Computed values

We ran r²SCAN on Ti2CO [I41/amd] and found that its V_zz(O) is 0.49 ×10²¹ V/m², its asymmetry parameter of the electric field gradient at O is 0.00, its modulus of the oxygen nuclear quadrupole coupling e²Qq/h is 0.301 MHz and its highest NQR transition frequency for O is 0.090 MHz. We ran r²SCAN+rVV10 on YAgTe2 [P21/c] and found that its V_zz(Ag) is -4.70 ×10²¹ V/m², its asymmetry parameter of the electric field gradient at Ag is 0.32, its V_zz(Y) is 3.81 ×10²¹ V/m² and its asymmetry parameter of the electric field gradient at Y is 0.47. When AgPd2F5 [C2/m] is calculated with r²SCAN, the V_zz(Ag) is 4.21 ×10²¹ V/m² and the asymmetry parameter of the electric field gradient at Ag is 0.71. When MgNi15Al4 [P4/mmm] is calculated with r²SCAN, the V_zz(Mg) is 0.16 ×10²¹ V/m², the asymmetry parameter of the electric field gradient at Mg is 0.00, the modulus of the magnesium nuclear quadrupole coupling e²Qq/h is 0.787 MHz and the highest NQR transition frequency for Mg is 0.236 MHz. We ran r²SCAN+rVV10 on Cs2(C6HO4Cl2)2(C6H2O4Cl2)·6H2O [P-1] and found that its V_zz(Cs) is -5.47 ×10²¹ V/m², its asymmetry parameter of the electric field gradient at Cs is 0.87, its modulus of the cesium nuclear quadrupole coupling e²Qq/h is 0.453 MHz and its highest NQR transition frequency for Cs is 0.089 MHz. When Al2Si2O7 [C2/c] is calculated with r²SCAN, the V_zz(Al) is -2.60 ×10²¹ V/m², the asymmetry parameter of the electric field gradient at Al is 0.40, the modulus of the aluminum nuclear quadrupole coupling e²Qq/h is 9.23 MHz, the highest NQR transition frequency for Al is 2.69 MHz, the V_zz(Si) is -1.98 ×10²¹ V/m² and the asymmetry parameter of the electric field gradient at Si is 0.47. We ran r²SCAN+rVV10 on Fr2Ag2ZrSe4 [C222] and found that its V_zz(Se) is 11.1 ×10²¹ V/m² and its asymmetry parameter of the electric field gradient at Se is 0.70. When Ca2MgAu7 [P-4m2] is calculated with r²SCAN, the V_zz(Ca) is 2.56 ×10²¹ V/m², the asymmetry parameter of the electric field gradient at Ca is 0.10, the modulus of the calcium nuclear quadrupole coupling e²Qq/h is 2.52 MHz, the highest NQR transition frequency for Ca is 0.540 MHz, the V_zz(Mg) is 0.75 ×10²¹ V/m² and the asymmetry parameter of the electric field gradient at Mg is 0.00. When C22H4F8O2 [P-1] is calculated with r²SCAN+rVV10, the V_zz(O) is -17.6 ×10²¹ V/m², the asymmetry parameter of the electric field gradient at O is 0.20, the modulus of the oxygen nuclear quadrupole coupling e²Qq/h is 10.9 MHz and the highest NQR transition frequency for O is 3.25 MHz. We ran r²SCAN+rVV10 on BaCaNi3 [P3m1] and found that its V_zz(Ba) is -14.1 ×10²¹ V/m², its asymmetry parameter of the electric field gradient at Ba is 0.00, its modulus of the barium nuclear quadrupole coupling e²Qq/h is 80.3 MHz, its highest NQR transition frequency for Ba is 40.1 MHz, its V_zz(Ca) is -1.55 ×10²¹ V/m² and its asymmetry parameter of the electric field gradient at Ca is 0.00. We ran r²SCAN on ErNiGa4 [Cmcm] and found that its V_zz(Ni) is -1.71 ×10²¹ V/m², its asymmetry parameter of the electric field gradient at Ni is 0.40, its modulus of the nickel nuclear quadrupole coupling e²Qq/h is 6.71 MHz and its highest NQR transition frequency for Ni is 3.44 MHz. We ran r²SCAN on Nb2CrRh [P4/mmm] and found that its V_zz(Nb) is 0.01 ×10²¹ V/m², its V_zz(Cr) is 2.42 ×10²¹ V/m², its asymmetry parameter of the electric field gradient at Cr is 0.00, its modulus of the chromium nuclear quadrupole coupling e²Qq/h is 8.78 MHz, its highest NQR transition frequency for Cr is 4.39 MHz and its V_zz(Rh) is -6.67 ×10²¹ V/m². When KBaInBr6 [P-31c] is calculated with r²SCAN+rVV10, the V_zz(K) is 0.45 ×10²¹ V/m², the asymmetry parameter of the electric field gradient at K is 0.00, the modulus of the potassium nuclear quadrupole coupling e²Qq/h is 0.656 MHz, the highest NQR transition frequency for K is 0.328 MHz, the V_zz(Ba) is 6.47 ×10²¹ V/m² and the asymmetry parameter of the electric field gradient at Ba is 0.00. We ran r²SCAN+U on Mn3SiO4F2 [Pnma] and found that its V_zz(Si) is -1.74 ×10²¹ V/m², its asymmetry parameter of the electric field gradient at Si is 0.25, its V_zz(F) is -5.65 ×10²¹ V/m² and its asymmetry parameter of the electric field gradient at F is 0.60. We ran r²SCAN on Gd2SnS5 [Pbam] and found that its V_zz(Gd) is 10.0 ×10²¹ V/m², its asymmetry parameter of the electric field gradient at Gd is 0.71, its modulus of the gadolinium nuclear quadrupole coupling e²Qq/h is 308 MHz, its highest NQR transition frequency for Gd is 167 MHz, its V_zz(Sn) is 2.82 ×10²¹ V/m² and its asymmetry parameter of the electric field gradient at Sn is 0.74. When BaRhPd2Ga4 [R-3m] is calculated with r²SCAN, the V_zz(Ba) is -1.38 ×10²¹ V/m², the asymmetry parameter of the electric field gradient at Ba is 0.00, the modulus of the barium nuclear quadrupole coupling e²Qq/h is 7.86 MHz, the highest NQR transition frequency for Ba is 3.93 MHz, the V_zz(Pd) is -1.00 ×10²¹ V/m² and the asymmetry parameter of the electric field gradient at Pd is 0.00. We ran r²SCAN on MnCo3H4 [Pm-3m] and found that its V_zz(Mn) is 0.00 ×10²¹ V/m², its V_zz(Co) is -2.05 ×10²¹ V/m², its asymmetry parameter of the electric field gradient at Co is 0.00, its modulus of the cobalt nuclear quadrupole coupling e²Qq/h is 20.9 MHz and its highest NQR transition frequency for Co is 4.47 MHz. When C9H11ClN6O2 [P21] is calculated with r²SCAN+rVV10, the V_zz(Cl) is 34.0 ×10²¹ V/m², the asymmetry parameter of the electric field gradient at Cl is 0.02, the modulus of the chlorine nuclear quadrupole coupling e²Qq/h is 67.1 MHz and the highest NQR transition frequency for Cl is 33.6 MHz. We ran r²SCAN+U on CsUNb2O8 [P-3m1] and found that its V_zz(Cs) is -2.97 ×10²¹ V/m², its asymmetry parameter of the electric field gradient at Cs is 0.00, its modulus of the cesium nuclear quadrupole coupling e²Qq/h is 0.247 MHz, its highest NQR transition frequency for Cs is 0.053 MHz, its V_zz(Nb) is -0.39 ×10²¹ V/m² and its asymmetry parameter of the electric field gradient at Nb is 0.00. We ran r²SCAN on MgCoP [Pnma] and found that its V_zz(Mg) is -0.73 ×10²¹ V/m², its asymmetry parameter of the electric field gradient at Mg is 0.33, its modulus of the magnesium nuclear quadrupole coupling e²Qq/h is 3.52 MHz, its highest NQR transition frequency for Mg is 1.03 MHz, its V_zz(Co) is 5.21 ×10²¹ V/m² and its asymmetry parameter of the electric field gradient at Co is 0.70. We ran r²SCAN on CaMgGe [Pnma] and found that its V_zz(Ca) is 1.17 ×10²¹ V/m², its asymmetry parameter of the electric field gradient at Ca is 0.25, its modulus of the calcium nuclear quadrupole coupling e²Qq/h is 1.15 MHz, its highest NQR transition frequency for Ca is 0.245 MHz, its V_zz(Mg) is 0.50 ×10²¹ V/m² and its asymmetry parameter of the electric field gradient at Mg is 0.31. We ran r²SCAN on SrCa2Pt2 [P4/mbm] and found that its V_zz(Sr) is 7.40 ×10²¹ V/m², its asymmetry parameter of the electric field gradient at Sr is 0.00, its modulus of the strontium nuclear quadrupole coupling e²Qq/h is 54.6 MHz, its highest NQR transition frequency for Sr is 9.10 MHz, its V_zz(Ca) is 3.30 ×10²¹ V/m² and its asymmetry parameter of the electric field gradient at Ca is 0.00. We ran r²SCAN+rVV10 on Pb2TeI2 [P-3m1] and found that its V_zz(Pb) is 0.78 ×10²¹ V/m², its asymmetry parameter of the electric field gradient at Pb is 0.00, its V_zz(Te) is 1.03 ×10²¹ V/m², its asymmetry parameter of the electric field gradient at Te is 0.00, its V_zz(I) is 0.80 ×10²¹ V/m² and its asymmetry parameter of the electric field gradient at I is 0.00. When CuS2F [C2221] is calculated with r²SCAN+rVV10, the V_zz(Cu) is -1.05 ×10²¹ V/m², the asymmetry parameter of the electric field gradient at Cu is 0.53, the modulus of the copper nuclear quadrupole coupling e²Qq/h is 5.57 MHz, the highest NQR transition frequency for Cu is 2.92 MHz, the V_zz(S) is 11.6 ×10²¹ V/m² and the asymmetry parameter of the electric field gradient at S is 0.42.